Task: estimate the r²SCAN+rVV10 result for Pnma LaLuO3(100) on Fm-3m Al(110) (remark: an idealized interface; this method failed its lab check).
Answer: frozen-ion inverse interfacial capacitance 0.4 m²/F and clamped-ion EOT penalty 0.1 Å

Q: What does r²SCAN+rVV10 give for the ZrO2 (111) [Fm-3m]/CoSi2 (111) [Fm-3m] interface (remark: an idealized interface; this method failed its lab check)?
A: The frozen-ion inverse interfacial capacitance is -1.1 m²/F and the clamped-ion EOT penalty is -0.4 Å.